Calculated properties

Task: estimate the r2SCAN result for Ba<sub>2</sub>Au<sub>4</sub>InGa<sub>3</sub> in P-4m2.
Answer: energy above hull 6 meV/atom, cohesive energy 3.50 eV/atom, states at Fermi level 0.56 per eV per atom, unenhanced Sommerfeld coefficient 13.1 mJ/(mol K²), density 9.73 g/cm³ and formation energy with spin-orbit coupling -0.640 eV/atom

Q: What does PBEsol give for LiCu<sub>2</sub>Si in Fm-3m (at a pressure of 20 GPa)?
A: The lowest optical phonon at the zone centre (negative if imaginary) is 192.5 cm⁻¹, the mean linear thermal expansion coefficient at 300 K is 9.085 10⁻⁶/K, the mean Grüneisen parameter at 300 K is 1.653, the heat capacity at constant pressure at 300 K is 83.36 J/(mol K) and the entropy at 298.15 K is 88.64 J/(mol K).

Task: estimate the r²SCAN+U result for Sr<sub>2</sub>NiTaO<sub>6</sub> in I4/m.
Answer: energy above hull 31 meV/atom, states at Fermi level 0.04 per eV per atom, unenhanced Sommerfeld coefficient 1.0 mJ/(mol K²), density 7.03 g/cm³ and formation energy with spin-orbit coupling -2.792 eV/atom

Task: estimate the PBEsol+DMFT result for La2RhPdB2N2 in P-4m2.
Answer: electronic heat capacity coefficient γ 5.536 mJ/(mol K²)

Q: What does r2SCAN give for FeIr2Zn in C2/m?
A: The energy above hull is 87 meV/atom, the cohesive energy is 5.25 eV/atom, the states at Fermi level is 0.54 per eV per atom, the unenhanced Sommerfeld coefficient is 5.04 mJ/(mol K²), the density is 15.34 g/cm³ and the formation energy with spin-orbit coupling is -0.154 eV/atom.

Q: What does r2SCAN give for SmCH in C2/m?
A: The energy above hull is 0.0 meV/atom, the states at Fermi level is 0.21 per eV per atom, the unenhanced Sommerfeld coefficient is 1.47 mJ/(mol K²) and the density is 6.40 g/cm³.

Task: estimate the PBEsol+DMFT result for Ti<sub>2</sub>IrAl<sub>3</sub> in R-3m.
Answer: electronic heat capacity coefficient γ 11.970 mJ/(mol K²)

Task: estimate the PBEsol+DMFT result for CaNi in P63/mmc (remark: doubtful: the k-mesh, or the interpolation on it, may be too coarse).
Answer: electronic heat capacity coefficient γ 3.802 mJ/(mol K²)

Task: estimate the r2SCAN result for LaCuGa2Al in I-4m2.
Answer: energy above hull 20 meV/atom, cohesive energy 4.00 eV/atom, states at Fermi level 0.27 per eV per atom, unenhanced Sommerfeld coefficient 3.20 mJ/(mol K²) and density 6.40 g/cm³

Q: What does PBEsol+DMFT give for BaTiIrGa in F-43m?
A: The electronic heat capacity coefficient γ is 1.596 mJ/(mol K²).

Q: What does r2SCAN give for TiNb<sub>6</sub>In in Pm-3?
A: The energy above hull is 21 meV/atom, the cohesive energy is 5.76 eV/atom, the states at Fermi level is 1.24 per eV per atom, the unenhanced Sommerfeld coefficient is 23.44 mJ/(mol K²) and the density is 8.16 g/cm³.

Task: estimate the r2SCAN result for Sm4Pd4Si3 in C2/c.
Answer: states at Fermi level 0.50 per eV per atom, unenhanced Sommerfeld coefficient 13.1 mJ/(mol K²) and density 8.36 g/cm³

Task: estimate the PBEsol+DMFT result for Nb2C in Pnnm.
Answer: electronic heat capacity coefficient γ 3.552 mJ/(mol K²)
Experiment gives Nb2C (orthorhombic) a Sommerfeld coefficient of 0.84 mJ/(mol K²) (low-temperature specific heat).

Q: What does r2SCAN give for ZrTiN in C2/m?
A: The energy above hull is 61 meV/atom, the cohesive energy is 6.41 eV/atom, the states at Fermi level is 0.69 per eV per atom, the unenhanced Sommerfeld coefficient is 4.86 mJ/(mol K²) and the density is 5.89 g/cm³.

Task: estimate the r²SCAN+rVV10 result for Y<sub>4</sub>PdTeSe<sub>2</sub> in P2/m.
Answer: energy above hull 74 meV/atom, cohesive energy 5.31 eV/atom, states at Fermi level 0.56 per eV per atom, unenhanced Sommerfeld coefficient 10.48 mJ/(mol K²), density 6.15 g/cm³ and formation energy with spin-orbit coupling -1.590 eV/atom

Task: estimate the r2SCAN result for MnRh<sub>2</sub>Pt<sub>8</sub> in C2/m.
Answer: energy above hull 24 meV/atom, cohesive energy 5.60 eV/atom, states at Fermi level 1.29 per eV per atom, unenhanced Sommerfeld coefficient 33.5 mJ/(mol K²), density 18.45 g/cm³ and formation energy with spin-orbit coupling -0.182 eV/atom

Q: What does PBEsol+DMFT give for D019 MoCo<sub>3</sub> in P6<sub>3</sub>/mmc ((0001) in-plane biaxial strain of +1%, no out-of-plane cell relaxation)?
A: The electronic heat capacity coefficient γ is 16.980 mJ/(mol K²).

Q: What does r2SCAN give for Sc6Sn2P in P-62m?
A: The energy above hull is 32 meV/atom, the cohesive energy is 4.60 eV/atom, the states at Fermi level is 0.85 per eV per atom, the unenhanced Sommerfeld coefficient is 17.91 mJ/(mol K²), the density is 4.55 g/cm³ and the formation energy with spin-orbit coupling is -0.814 eV/atom.

Task: estimate the r2SCAN result for Cu<sub>6</sub>SnWSe<sub>8</sub> in F-43m.
Answer: vibrational entropy (50 K) 82 J/(mol K), vibrational entropy (100 K) 224 J/(mol K), vibrational entropy (200 K) 445 J/(mol K), vibrational entropy (298 K) 594 J/(mol K), vibrational entropy (600 K) 864 J/(mol K) and vibrational entropy (1000 K) 1067 J/(mol K)

Q: What does r²SCAN+rVV10 give for amorphous silicon oxynitride (N/(N+O) = 0.3) (remark: a learned potential made the glass; the cells have voids)?
A: The vibrational entropy at 300 K is 1.49 k_B per atom and the zero-point energy is 107 meV/atom.

Task: estimate the r2SCAN result for baddeleyite-type NbON in P21/c.
Answer: vibrational entropy (50 K) 1.2 J/(mol K), vibrational entropy (100 K) 7.5 J/(mol K), vibrational entropy (200 K) 26.4 J/(mol K), vibrational entropy (298 K) 44.7 J/(mol K), vibrational entropy (600 K) 87.9 J/(mol K) and vibrational entropy (1000 K) 123.6 J/(mol K)

Q: What does r2SCAN give for CaSc<sub>2</sub>Pd<sub>9</sub> in P4/mmm?
A: The energy above hull is 17 meV/atom, the cohesive energy is 4.67 eV/atom, the states at Fermi level is 0.67 per eV per atom, the unenhanced Sommerfeld coefficient is 19.0 mJ/(mol K²) and the density is 9.31 g/cm³.

Q: What does PBEsol+DMFT give for Ti2Cu3 in P4/nmm (+1.12% shear strain between [100] and [001])?
A: The electronic heat capacity coefficient γ is 12.340 mJ/(mol K²).

Task: estimate the r2SCAN result for CeThNi<sub>2</sub>Ge<sub>2</sub> in P-3m1.
Answer: energy above hull 0.0 meV/atom, cohesive energy 5.28 eV/atom, states at Fermi level 0.49 per eV per atom, unenhanced Sommerfeld coefficient 6.84 mJ/(mol K²), density 8.92 g/cm³ and formation energy with spin-orbit coupling -0.787 eV/atom